Simulation summary

## Ge2Mg4N8SiSn (P1)
DFT-PBE results
average bond length from Sn to its 4 closest atoms: 2.071 Å